Simulation summary

We ran DFT-PBE on AgInO₆Si₂ (I4̄2m) and found that its unit-cell volume (20 atoms) is 189.5 Å³.